Simulation summary

PBEsol+DMFT run on LaRu2GeSi [#107] finished: electronic heat capacity coefficient γ = 5.365 mJ/(mol K²)
PBEsol+DMFT run on ZrNiGe [#62], +1% uniaxial strain along [010] finished: electronic heat capacity coefficient γ = 1.989 mJ/(mol K²)
r²SCAN run on Ta2Pd9Al [#123] finished: energy above hull = 49 meV/atom, cohesive energy = 5.20 eV/atom, states at Fermi level = 0.63 per eV per atom, unenhanced Sommerfeld coefficient = 17.8 mJ/(mol K²), density = 12.42 g/cm³, formation energy with spin-orbit coupling = -0.507 eV/atom
r²SCAN run on skutterudite NdRu4Sb12 (remark: 4f levels left out) finished: energy above hull = 0.0 meV/atom, states at Fermi level = 0.51 per eV per atom, unenhanced Sommerfeld coefficient = 20.2 mJ/(mol K²), density = 8.22 g/cm³, formation energy with spin-orbit coupling = -0.370 eV/atom